Within PBE+U, SbCoO3 [R3] is found to have a net magnetisation of 0.00 μB per formula unit. TaNiTe2 [Pmna] was studied in r2SCAN+rVV10, where its total spin moment equals 0.00 μB/formula unit. BaLaFe2O6 [P4/mmm] was studied in r2SCAN meta-GGA, where its total spin moment per formula unit equals 0.00 μB. Within r2SCAN meta-GGA, Cu2MgGeO4 [C2/m] is found to have a magnetic moment of 0.00 μB per formula unit. Within r2SCAN meta-GGA, Na2GaIO6 [P21/c] is found to have a total spin moment per formula unit of 0.00 μB. Within r2SCAN meta-GGA, KMn2CuAs2 [I41md] is found to have a total magnetic moment per formula unit of 0.00 Bohr magnetons. Within r2SCAN meta-GGA, HfOsGe [P-62m] is found to have a net moment per formula unit of 0.00 μB. Within SCAN+rVV10, DyZnSi [P-6m2] (remark: another spin order may be lower) is found to have a total magnetic moment of 5.10 μB per formula unit. Within r2SCAN meta-GGA, SnMo4S8 [F-43m] is found to have a net moment per formula unit of 0.00 μB. ZrTa2Al4 [I4/mmm] was studied in r2SCAN meta-GGA, where its net magnetisation equals 0.00 μB per formula unit. Within r2SCAN meta-GGA, Tl2UO4 [Cmce] is found to have a net magnetic moment of 0.00 μB per formula unit. LuMn6Sn4Ge2 [P6/mmm] was studied in DFT (PBE) (remark: other calculations of this phase find no net moment), where its magnetic moment per formula unit equals 12.64 μB. K2FeTcO6 [Fm-3m] was studied in r2SCAN+U, where its total magnetic moment equals 0.00 μB/formula unit. Within r2SCAN meta-GGA, GaTi4Si3Se4 [P-42m] is found to have a net magnetisation of 0.00 μB per formula unit. Within r2SCAN meta-GGA, Cu2ScTe3 [C2/m] is found to have a net moment per formula unit of 0.00 μB. Within r2SCAN meta-GGA, CuZnSc2GaO6 [C2/m] is found to have a total spin moment of 0.00 μB per formula unit. MnNi5 [Cmmm] was studied in AM05, where its net magnetisation equals 5.93 μB per formula unit. BaSb2O(BO3)2 [P63/m] was studied in r2SCAN+rVV10, where its total magnetic moment equals 0.00 μB per formula unit. Within r2SCAN meta-GGA, TiMoAs2 [P-3m1] is found to have a net magnetic moment of 0.00 μB per formula unit. Within r2SCAN+rVV10, Tl4GeS4 [Cc] is found to have a magnetic moment of 0.00 μB per formula unit. Within DFT (PBE), AgBiS2 [Fd-3m] is found to have a total magnetic moment per formula unit of 0.00 μB. Cs2K4Zn2O5 [C2/m] was studied in r2SCAN meta-GGA, where its magnetic moment equals 0.00 μB per formula unit. Within r2SCAN meta-GGA, PbZrO4 [I41/a] is found to have a net moment of 0.00 μB/formula unit. Ba2ZrMnO6 [Fm-3m] was studied in MN15-L (remark: not the ground state), where its magnetic moment per formula unit equals 3.0 μB. Within PBE+U, Zn4InFeO7 [P63/mmc] (remark: another spin order may be lower) is found to have a total magnetic moment of 4.99 μB per formula unit. Within r2SCAN+U, Sr4TaVO8 [Cmmm] is found to have a magnetic moment of 0.00 μB per formula unit. Fe3Co2Ge3 [P63/mcm] was studied in r2SCAN meta-GGA (remark: the magnetic order is undecided), where its total spin moment per formula unit equals 7.80 μB. Within r2SCAN meta-GGA, PrSeS [P21/c] (remark: 4f moments left out) is found to have a magnetic moment per formula unit of 0.00 μB. Within r2SCAN+rVV10, PbTe [P63/mmc] is found to have a total spin moment of 0.00 μB per formula unit. GeSbAsTe [R3m] was studied in vdW-DF3-opt2, where its total spin moment per formula unit equals 0.00 μB. Cu4MnSe4 [I-42m] was studied in TM, where its total magnetic moment equals 3.03 μB/formula unit. Within r2SCAN meta-GGA, stannite Cu2HgSnTe4 is found to have a net moment of 0.00 μB/formula unit.